According to HSE, P on In's site next to a vacancy of In in zinc-blende InP (space group F-43m) (remark: P_In–v_In can rearrange into a lower defect; v_In can rearrange into a lower defect) has a binding energy (positive if they attract) (Fermi level at mid-gap) of 1.59 eV and a binding energy (positive if they attract) (Fermi level at the conduction band's bottom) of 1.25 eV.
According to r²SCAN, a vacancy–As defect pair (V_Ge–As_Ge) in rutile germanium dioxide (remark: As_Ge–v_Ge(+1) can rearrange into a lower defect; the host may rearrange around As_Ge–v_Ge(+1); As_Ge–v_Ge can rearrange into a lower defect; v_Ge(0) can rearrange into a lower defect; the host may rearrange around v_Ge(0); v_Ge can rearrange into a lower defect) has a binding energy (positive if they attract) (As_Ge(+1) + v_Ge(0) → As_Ge–v_Ge(+1)) of 0.48 eV.
According to HSE, As on Si's site next to C on Si's site in alpha-quartz SiO2 (space group P3221) has a binding energy (positive if they attract) (As_Si(+1) + C_Si(0) → As_Si–C_Si(+1)) of 0.40 eV.
According to r²SCAN, an O–Al defect pair (O_N–Al_Si) in sinoite (disilicon dinitride oxide) (remark: the host may rearrange around Al_Si–O_N(-2)) has a binding energy (positive if they attract) (Al_Si(-1) + O_N(-1) → Al_Si–O_N(-2)) of -0.30 eV.
According to HSE, a Ti–Se defect pair (Ti_Mo–Se_S) in 2H-molybdenum disulfide (space group P6₃/mmc) has a binding energy (positive if they attract) (Se_S(0) + Ti_Mo(0) → Se_S–Ti_Mo(0)) of -0.05 eV, a binding energy (positive if they attract) (Se_S(0) + Ti_Mo(-1) → Se_S–Ti_Mo(-1)) of -0.04 eV and a binding energy (positive if they attract) (Se_S(0) + Ti_Mo(-2) → Se_S–Ti_Mo(-2)) of -0.02 eV.
At the r²SCAN level, a vacancy–vacancy defect pair (V_W–V_Se) in 2H-tungsten diselenide (space group P6₃/mmc) (remark: a lower state of v_Se–v_W(-1) may be missing) shows a binding energy (positive if they attract) (v_Se(0) + v_W(-1) → v_Se–v_W(-1)) of 1.89 eV.
At the HSE level, a Na–Mg defect pair (Na_Zn–Mg_Zn) in wurtzite zinc oxide (space group P6₃mc) (remark: a level of Na_Zn may be missing) shows a binding energy (positive if they attract) (Mg_Zn(0) + Na_Zn(-1) → Mg_Zn–Na_Zn(-1)) of -0.01 eV.
According to HSE, a P–Al defect pair (P_Ge–Al_Ge) in germanium-I has a binding energy (positive if they attract) (Fermi level at the valence band's top) of 0.67 eV, a binding energy (positive if they attract) (Fermi level at mid-gap) of 0.67 eV, a binding energy (positive if they attract) (Fermi level at the conduction band's bottom) of 0.67 eV and a binding energy (positive if they attract) (between neutral defects) of 1.42 eV.
According to PBE0, Al on Zn's site next to interstitial H in InGaZnO4 (space group P2/m) (an ordered alloy) has a binding energy (positive if they attract) (Al_Zn(+1) + H_i(+1) → Al_Zn–H_i(+2)) of -0.49 eV.
At the PBE0 level, a Si–F defect pair (Si_Sc–F_O) in C-type scandium oxide shows a binding energy (positive if they attract) (F_O(+1) + Si_Sc(+1) → F_O–Si_Sc(+2)) of 0.20 eV, a binding energy (positive if they attract) (F_O(+1) + Si_Sc(-1) → F_O–Si_Sc(0)) of 0.98 eV and a binding energy (positive if they attract) (F_O(-1) + Si_Sc(-1) → F_O–Si_Sc(-2)) of 1.07 eV.
According to r²SCAN, a F–Ca defect pair (F_O–Ca_Zr) in monoclinic zirconia (space group P2₁/c) (remark: the host may rearrange around Ca_Zr–F_O(+1); the host may rearrange around Ca_Zr(0)) has a binding energy (positive if they attract) (Ca_Zr(0) + F_O(+1) → Ca_Zr–F_O(+1)) of 0.58 eV.
At the PBE0 level, a vacancy–Ge defect pair (V_Y–Ge_Y) in cubic yttrium oxide shows a binding energy (positive if they attract) (Ge_Y(+1) + v_Y(-3) → Ge_Y–v_Y(-2)) of 1.29 eV.